DFT results

1. NiW deposited on a-SiO2: r²SCAN (remark: a learned potential made the glass) EWF 4.296 eV, electrode work function (WF) after interface cleavage 4.496 eV, ideal work of separation with unrelaxed surfaces 0.997 J m-2